Simulation summary

r2SCAN meta-GGA run on Zn2TeF8 [C2/m, monoclinic] finished: elastic modulus c46 = 3.9 GPa
r2SCAN meta-GGA run on LaPt2GaSi [P4/nmm] (remark: elastically unstable) finished: elastic modulus c11 = 198 GPa, elastic modulus c12 = 72.3 GPa, elastic modulus c13 = 124 GPa, elastic modulus c33 = 187 GPa, elastic modulus c44 = 58.5 GPa, elastic modulus c66 = -7.3 GPa
r²SCAN+U run on VBaF6 [P-1, triclinic] finished: elastic modulus c11 = 52.6 GPa, elastic modulus c12 = 38.8 GPa, elastic modulus c13 = 33.3 GPa, elastic modulus c22 = 60.3 GPa, elastic modulus c23 = 28.3 GPa, elastic modulus c33 = 59.7 GPa
r2SCAN meta-GGA run on CuV3O8 [P-1] finished: elastic modulus c44 = 44.9 GPa, elastic modulus c55 = 51.1 GPa, elastic modulus c66 = 44.2 GPa, elastic modulus c14 = -13.8 GPa, elastic modulus c15 = -3.7 GPa, elastic modulus c16 = -10.9 GPa
r²SCAN+rVV10 run on PtCo2La6 [P-31m, trigonal] finished: elastic modulus c11 = 47.6 GPa, elastic modulus c12 = 19.5 GPa, elastic modulus c13 = 11.9 GPa, elastic modulus c33 = 28.1 GPa, elastic modulus c44 = 3.0 GPa, elastic modulus c15 = 2.9 GPa
r2SCAN meta-GGA run on Sc2ON [C2/c] finished: elastic modulus c11 = 394 GPa, elastic modulus c12 = 115 GPa, elastic modulus c13 = 95.2 GPa, elastic modulus c22 = 400 GPa, elastic modulus c23 = 94.2 GPa, elastic modulus c33 = 401 GPa
r2SCAN meta-GGA run on NiPd [C2/m] finished: elastic modulus c44 = 90.2 GPa, elastic modulus c55 = 63.3 GPa, elastic modulus c66 = 71.5 GPa, elastic modulus c15 = 41.0 GPa, elastic modulus c25 = 5.2 GPa, elastic modulus c35 = -32.7 GPa
r2SCAN meta-GGA run on La2RhAl [Amm2] finished: elastic modulus c11 = 67.2 GPa, elastic modulus c12 = 36.8 GPa, elastic modulus c13 = 54.3 GPa, elastic modulus c22 = 75.1 GPa, elastic modulus c23 = 53.6 GPa, elastic modulus c33 = 87.0 GPa
r2SCAN meta-GGA run on CuInTiS4 [Imma] finished: elastic modulus c44 = 43.5 GPa, elastic modulus c55 = 42.7 GPa, elastic modulus c66 = 25.4 GPa
r2SCAN meta-GGA run on ZnFe3N [R-3m, rhombohedral] finished: elastic modulus c11 = 296 GPa, elastic modulus c12 = 128 GPa, elastic modulus c13 = 107 GPa, elastic modulus c33 = 243 GPa, elastic modulus c44 = 70.2 GPa, elastic modulus c14 = 9.8 GPa
r2SCAN meta-GGA run on BaBiO5As [C2/m, monoclinic] (remark: elastically unstable) finished: elastic modulus c44 = -35.0 GPa, elastic modulus c55 = 37.0 GPa, elastic modulus c66 = 34.8 GPa, elastic modulus c15 = -4.2 GPa, elastic modulus c25 = 12.7 GPa, elastic modulus c35 = -15.5 GPa
r2SCAN meta-GGA run on Pt8Pd2V [C2/m, monoclinic] finished: elastic modulus c44 = 110 GPa, elastic modulus c55 = 69.9 GPa, elastic modulus c66 = 104 GPa, elastic modulus c15 = -17.6 GPa, elastic modulus c25 = 2.1 GPa, elastic modulus c35 = 11.1 GPa
r²SCAN+rVV10 run on Sb2S6O21 [P-1] finished: elastic modulus c45 = -4.1 GPa, elastic modulus c46 = -5.8 GPa, elastic modulus c56 = -7.3 GPa
r2SCAN meta-GGA run on Pd7Sc3 [C2/m, monoclinic] finished: elastic modulus c11 = 222 GPa, elastic modulus c12 = 128 GPa, elastic modulus c13 = 91.9 GPa, elastic modulus c22 = 207 GPa, elastic modulus c23 = 119 GPa, elastic modulus c33 = 242 GPa
r2SCAN meta-GGA run on Ir6Sn2B [Fm-3m] finished: elastic modulus c11 = 440 GPa, elastic modulus c12 = 192 GPa, elastic modulus c44 = 126 GPa
r2SCAN meta-GGA run on HfP2S6 [P42/m] finished: elastic modulus c11 = 46.8 GPa, elastic modulus c12 = 1.9 GPa, elastic modulus c13 = 14.9 GPa, elastic modulus c33 = 98.9 GPa, elastic modulus c44 = 13.9 GPa, elastic modulus c66 = 5.6 GPa
r²SCAN+rVV10 run on Sn3AgSe4 [Cmmm, orthorhombic] finished: elastic modulus c11 = 87.3 GPa, elastic modulus c12 = 36.6 GPa, elastic modulus c13 = 60.4 GPa, elastic modulus c22 = 119 GPa, elastic modulus c23 = 34.2 GPa, elastic modulus c33 = 93.4 GPa
r2SCAN meta-GGA run on FePd6Cu [P4/mmm] finished: elastic modulus c11 = 222 GPa, elastic modulus c12 = 160 GPa, elastic modulus c13 = 160 GPa, elastic modulus c33 = 223 GPa, elastic modulus c44 = 88.1 GPa, elastic modulus c66 = 87.3 GPa
r2SCAN meta-GGA run on K2CO3 [P21/c] finished: elastic modulus c46 = -6.5 GPa
r2SCAN meta-GGA run on RuCaP [P4/nmm, tetragonal] finished: elastic modulus c11 = 213 GPa, elastic modulus c12 = 74.3 GPa, elastic modulus c13 = 55.9 GPa, elastic modulus c33 = 44.0 GPa, elastic modulus c44 = 49.1 GPa, elastic modulus c66 = 118 GPa
r2SCAN meta-GGA run on AlPtCu2 [I-4m2, tetragonal] finished: elastic modulus c11 = 224 GPa, elastic modulus c12 = 151 GPa, elastic modulus c13 = 171 GPa, elastic modulus c33 = 224 GPa, elastic modulus c44 = 81.0 GPa, elastic modulus c66 = 88.9 GPa
r2SCAN meta-GGA run on AlPt4Y2Si3 [P-4m2, tetragonal] finished: elastic modulus c11 = 230 GPa, elastic modulus c12 = 94.9 GPa, elastic modulus c13 = 145 GPa, elastic modulus c33 = 233 GPa, elastic modulus c44 = 68.4 GPa, elastic modulus c66 = 11.6 GPa
r2SCAN meta-GGA run on Fe3Mo2Si [P63/mmc, hexagonal] finished: elastic modulus c11 = 409 GPa, elastic modulus c12 = 145 GPa, elastic modulus c13 = 119 GPa, elastic modulus c33 = 380 GPa, elastic modulus c44 = 110 GPa
r²SCAN+rVV10 run on C12H12CuN10O6 [P-1] finished: elastic modulus c24 = -1.3 GPa, elastic modulus c25 = -1.7 GPa, elastic modulus c26 = 0.9 GPa, elastic modulus c34 = 3.2 GPa, elastic modulus c35 = 3.3 GPa, elastic modulus c36 = 0.2 GPa
r²SCAN+rVV10 run on C12H8CdI2N2 [C2/c, monoclinic] finished: elastic modulus c46 = -0.3 GPa
r2SCAN meta-GGA run on ScYSi [I4/mmm, tetragonal] finished: elastic modulus c11 = 132 GPa, elastic modulus c12 = 48.8 GPa, elastic modulus c13 = 38.6 GPa, elastic modulus c33 = 183 GPa, elastic modulus c44 = 52.6 GPa, elastic modulus c66 = 71.8 GPa
r2SCAN meta-GGA run on VRh2Si [Cmcm, orthorhombic] finished: elastic modulus c11 = 354 GPa, elastic modulus c12 = 131 GPa, elastic modulus c13 = 134 GPa, elastic modulus c22 = 349 GPa, elastic modulus c23 = 199 GPa, elastic modulus c33 = 395 GPa
r2SCAN meta-GGA run on Sr2EuCu2GaO7 [Ima2] finished: elastic modulus c11 = 184 GPa, elastic modulus c12 = 79.3 GPa, elastic modulus c13 = 73.5 GPa, elastic modulus c22 = 227 GPa, elastic modulus c23 = 85.0 GPa, elastic modulus c33 = 251 GPa
r²SCAN+rVV10 run on Y2AuTe [Cmcm] finished: elastic modulus c44 = 40.0 GPa, elastic modulus c55 = 71.0 GPa, elastic modulus c66 = 24.0 GPa
r²SCAN+rVV10 run on C14H11ClN2OS [P-1, triclinic] finished: elastic modulus c45 = 3.3 GPa, elastic modulus c46 = -1.5 GPa, elastic modulus c56 = -1.4 GPa
r²SCAN+rVV10 run on GaInSr2Se5 [Cmc21, orthorhombic] finished: elastic modulus c44 = 21.9 GPa, elastic modulus c55 = 33.2 GPa, elastic modulus c66 = 26.3 GPa
r2SCAN meta-GGA run on AuAg3La2 [Pmm2, orthorhombic] finished: elastic modulus c44 = 12.5 GPa, elastic modulus c55 = 18.6 GPa, elastic modulus c66 = 19.7 GPa